TM gives cubic Al1 Ca1 Nb1 O6 Sr1 in F4̄3m (remark: doubtful: the cell and its end members may not have kept one structure) a formation energy referenced to the Fm3̄m phases of Sr₂AlNbO₆ and Ca₂AlNbO₆ of 3.095 meV/atom.